We ran r2SCAN+rVV10 on the barium copper sulfide BaCuS3 (space group #4) and found that its ε_2 at 0.5 eV excluding the intraband (Drude) term is 16, its ε_2 at 0.75 eV excluding the intraband (Drude) term is 8.9, its ε_2 at 1 eV excluding the intraband (Drude) term is 4.8, its ε_2 at 1.25 eV excluding the intraband (Drude) term is 4.2, its ε_2 at 1.5 eV excluding the intraband (Drude) term is 2.3 and its ε_2 at 2 eV excluding the intraband (Drude) term is 1.7.
When Zr6AuZn5 (space group Immm) is calculated with r2SCAN meta-GGA, the ε_2 at 3 eV excluding the intraband (Drude) term is 14 and the ε_2 at 5 eV excluding the intraband (Drude) term is 7.3.
When intermetallic Mg3Pd2Au (space group #123) is calculated with r2SCAN meta-GGA, the ε_2 at 3 eV excluding the intraband (Drude) term is 5.6 and the ε_2 at 5 eV excluding the intraband (Drude) term is 3.0.
We ran r2SCAN meta-GGA on the yttrium platinum silicide Y3Pt2Si3 (space group #63) and found that its ε_2 at 0.5 eV excluding the intraband (Drude) term is 28, its ε_2 at 0.75 eV excluding the intraband (Drude) term is 35, its ε_2 at 1 eV excluding the intraband (Drude) term is 26, its ε_2 at 1.25 eV excluding the intraband (Drude) term is 20, its ε_2 at 1.5 eV excluding the intraband (Drude) term is 18 and its ε_2 at 2 eV excluding the intraband (Drude) term is 17.
When intermetallic MgAu7Al2 (space group #139) is calculated with r2SCAN meta-GGA, the ε_2 at 3 eV excluding the intraband (Drude) term is 5.6 and the ε_2 at 5 eV excluding the intraband (Drude) term is 3.9.
When intermetallic Zr6RhPt (space group #148) is calculated with r2SCAN meta-GGA, the ε_2 at 0.5 eV excluding the intraband (Drude) term is 123, the ε_2 at 0.75 eV excluding the intraband (Drude) term is 67, the ε_2 at 1 eV excluding the intraband (Drude) term is 45, the ε_2 at 1.25 eV excluding the intraband (Drude) term is 39, the ε_2 at 1.5 eV excluding the intraband (Drude) term is 36 and the ε_2 at 2 eV excluding the intraband (Drude) term is 31.
We ran r2SCAN meta-GGA on intermetallic PtCuAgAu (space group #99) and found that its ε_2 at 0.5 eV excluding the intraband (Drude) term is 31, its ε_2 at 0.75 eV excluding the intraband (Drude) term is 48, its ε_2 at 1 eV excluding the intraband (Drude) term is 32, its ε_2 at 1.25 eV excluding the intraband (Drude) term is 25, its ε_2 at 1.5 eV excluding the intraband (Drude) term is 19 and its ε_2 at 2 eV excluding the intraband (Drude) term is 16.
When intermetallic LaYIn (space group #194) is calculated with r2SCAN meta-GGA, the ε_2 at 3 eV excluding the intraband (Drude) term is 11 and the ε_2 at 5 eV excluding the intraband (Drude) term is 5.7.
We ran r2SCAN+rVV10 on the cesium rubidium silver chloride CsRb2Ag2Cl7 (space group #139) and found that its ε_2 at 3 eV excluding the intraband (Drude) term is 0.09 and its ε_2 at 5 eV excluding the intraband (Drude) term is 0.04.
When Sr2ZnSbO6 (space group #87) is calculated with r2SCAN meta-GGA, the ε_2 at 0.5 eV excluding the intraband (Drude) term is 7.5, the ε_2 at 0.75 eV excluding the intraband (Drude) term is 6.6, the ε_2 at 1 eV excluding the intraband (Drude) term is 3.4, the ε_2 at 1.25 eV excluding the intraband (Drude) term is 2.2, the ε_2 at 1.5 eV excluding the intraband (Drude) term is 1.6 and the ε_2 at 2 eV excluding the intraband (Drude) term is 0.50.
We ran r2SCAN meta-GGA on intermetallic La5AgGa4 (space group #123) and found that its ε_2 at 0.5 eV excluding the intraband (Drude) term is 36, its ε_2 at 0.75 eV excluding the intraband (Drude) term is 43, its ε_2 at 1 eV excluding the intraband (Drude) term is 49, its ε_2 at 1.25 eV excluding the intraband (Drude) term is 49, its ε_2 at 1.5 eV excluding the intraband (Drude) term is 34 and its ε_2 at 2 eV excluding the intraband (Drude) term is 22.
When intermetallic V2CuSn (space group #123) is calculated with r2SCAN meta-GGA, the ε_2 at 3 eV excluding the intraband (Drude) term is 17 and the ε_2 at 5 eV excluding the intraband (Drude) term is 11.
We ran r2SCAN meta-GGA on InGa6Al (space group Amm2) and found that its ε_2 at 0.5 eV excluding the intraband (Drude) term is 183, its ε_2 at 0.75 eV excluding the intraband (Drude) term is 112, its ε_2 at 1 eV excluding the intraband (Drude) term is 64, its ε_2 at 1.25 eV excluding the intraband (Drude) term is 35, its ε_2 at 1.5 eV excluding the intraband (Drude) term is 27 and its ε_2 at 2 eV excluding the intraband (Drude) term is 18.
We ran r2SCAN meta-GGA on intermetallic BaSr2CaIn4 (space group #166) and found that its ε_2 at 3 eV excluding the intraband (Drude) term is 5.2 and its ε_2 at 5 eV excluding the intraband (Drude) term is 4.2.
We ran r2SCAN meta-GGA on intermetallic Ta2MoCr (space group #123) and found that its ε_2 at 3 eV excluding the intraband (Drude) term is 23 and its ε_2 at 5 eV excluding the intraband (Drude) term is 16.
We ran r2SCAN meta-GGA on intermetallic BaMg4Ag2 (space group #166) and found that its ε_2 at 3 eV excluding the intraband (Drude) term is 3.9 and its ε_2 at 5 eV excluding the intraband (Drude) term is 1.8.
When the ytterbium copper antimonide YbCuSb (space group #194) is calculated with r2SCAN meta-GGA, the ε_2 at 0.5 eV excluding the intraband (Drude) term is 19, the ε_2 at 0.75 eV excluding the intraband (Drude) term is 18, the ε_2 at 1 eV excluding the intraband (Drude) term is 13, the ε_2 at 1.25 eV excluding the intraband (Drude) term is 5.2, the ε_2 at 1.5 eV excluding the intraband (Drude) term is 4.1 and the ε_2 at 2 eV excluding the intraband (Drude) term is 21.
When LaMg2GaSn (space group I4mm) is calculated with r2SCAN meta-GGA, the ε_2 at 0.5 eV excluding the intraband (Drude) term is 65, the ε_2 at 0.75 eV excluding the intraband (Drude) term is 26, the ε_2 at 1 eV excluding the intraband (Drude) term is 19, the ε_2 at 1.25 eV excluding the intraband (Drude) term is 24, the ε_2 at 1.5 eV excluding the intraband (Drude) term is 22 and the ε_2 at 2 eV excluding the intraband (Drude) term is 18.
When intermetallic Y3Ru2Zn9 (space group #71) is calculated with r2SCAN meta-GGA, the ε_2 at 0.5 eV excluding the intraband (Drude) term is 99, the ε_2 at 0.75 eV excluding the intraband (Drude) term is 61, the ε_2 at 1 eV excluding the intraband (Drude) term is 44, the ε_2 at 1.25 eV excluding the intraband (Drude) term is 32, the ε_2 at 1.5 eV excluding the intraband (Drude) term is 24 and the ε_2 at 2 eV excluding the intraband (Drude) term is 17.
We ran r2SCAN meta-GGA on intermetallic TiCo2Ga5 (space group #139) and found that its ε_2 at 3 eV excluding the intraband (Drude) term is 15 and its ε_2 at 5 eV excluding the intraband (Drude) term is 15.
When Ta4InC2S (space group #187) is calculated with r2SCAN meta-GGA, the ε_2 at 0.5 eV excluding the intraband (Drude) term is 50, the ε_2 at 0.75 eV excluding the intraband (Drude) term is 62, the ε_2 at 1 eV excluding the intraband (Drude) term is 54, the ε_2 at 1.25 eV excluding the intraband (Drude) term is 31, the ε_2 at 1.5 eV excluding the intraband (Drude) term is 25 and the ε_2 at 2 eV excluding the intraband (Drude) term is 15.
When MnP-type FeAs is calculated with r2SCAN meta-GGA, the ε_2 at 0.5 eV excluding the intraband (Drude) term is 17, the ε_2 at 0.75 eV excluding the intraband (Drude) term is 38, the ε_2 at 1 eV excluding the intraband (Drude) term is 36, the ε_2 at 1.25 eV excluding the intraband (Drude) term is 34, the ε_2 at 1.5 eV excluding the intraband (Drude) term is 26 and the ε_2 at 2 eV excluding the intraband (Drude) term is 27.
When intermetallic Y6Rh5Ir (space group #65) is calculated with r2SCAN meta-GGA, the ε_2 at 3 eV excluding the intraband (Drude) term is 8.8 and the ε_2 at 5 eV excluding the intraband (Drude) term is 9.8.
When the titanium rhodium silicide TiRhSi (space group #11) is calculated with r2SCAN meta-GGA, the ε_2 at 0.5 eV excluding the intraband (Drude) term is 49, the ε_2 at 0.75 eV excluding the intraband (Drude) term is 35, the ε_2 at 1 eV excluding the intraband (Drude) term is 28, the ε_2 at 1.25 eV excluding the intraband (Drude) term is 27, the ε_2 at 1.5 eV excluding the intraband (Drude) term is 31 and the ε_2 at 2 eV excluding the intraband (Drude) term is 26.
We ran r2SCAN meta-GGA on ScFe4Zn8 (space group I4/mmm) and found that its ε_2 at 3 eV excluding the intraband (Drude) term is 15 and its ε_2 at 5 eV excluding the intraband (Drude) term is 9.7.
We ran r2SCAN meta-GGA on BaPtAsO6 (space group P312) and found that its ε_2 at 3 eV excluding the intraband (Drude) term is 1.0 and its ε_2 at 5 eV excluding the intraband (Drude) term is 5.3.
We ran r2SCAN meta-GGA on intermetallic SrAu2ZnGa2 (space group #164) and found that its ε_2 at 3 eV excluding the intraband (Drude) term is 14 and its ε_2 at 5 eV excluding the intraband (Drude) term is 4.2.
When intermetallic PtZn2Ga (space group #12) is calculated with r2SCAN meta-GGA, the ε_2 at 3 eV excluding the intraband (Drude) term is 18 and the ε_2 at 5 eV excluding the intraband (Drude) term is 7.3.
When intermetallic SrMg5Ag2 (space group #71) is calculated with r2SCAN meta-GGA, the ε_2 at 3 eV excluding the intraband (Drude) term is 4.4 and the ε_2 at 5 eV excluding the intraband (Drude) term is 1.4.
We ran r2SCAN meta-GGA on ordered SrMg1.5Cd0.5 (space group #166) and found that its ε_2 at 0.5 eV excluding the intraband (Drude) term is 62, its ε_2 at 0.75 eV excluding the intraband (Drude) term is 51, its ε_2 at 1 eV excluding the intraband (Drude) term is 36, its ε_2 at 1.25 eV excluding the intraband (Drude) term is 20, its ε_2 at 1.5 eV excluding the intraband (Drude) term is 15 and its ε_2 at 2 eV excluding the intraband (Drude) term is 5.7.
When Ba2PdAg3Bi4 (space group P-4m2) is calculated with r2SCAN+rVV10, the ε_2 at 0.5 eV excluding the intraband (Drude) term is 60, the ε_2 at 0.75 eV excluding the intraband (Drude) term is 44, the ε_2 at 1 eV excluding the intraband (Drude) term is 24, the ε_2 at 1.25 eV excluding the intraband (Drude) term is 9.7, the ε_2 at 1.5 eV excluding the intraband (Drude) term is 6.8 and the ε_2 at 2 eV excluding the intraband (Drude) term is 12.
We ran r2SCAN meta-GGA on intermetallic HfPt6Zn (space group #123) and found that its ε_2 at 3 eV excluding the intraband (Drude) term is 22 and its ε_2 at 5 eV excluding the intraband (Drude) term is 10.